Calculated properties

At the DFT (r2SCAN) level, beta-diantimony tetroxide [C2/c] (at 600 K) shows a cubic forces at classical thermal displacements percent of harmonic of 18, a four phonon percent of heat carrying phonons scattering of 10 and a tunnelling percent of conductivity of 10.

According to r2SCAN+rVV10, β-iron(II) selenide [P4/nmm] (at 300 K) has a cubic forces at classical thermal displacements percent of harmonic of 21, a four phonon percent of heat carrying phonons scattering of 35 and a tunnelling percent of conductivity of 1.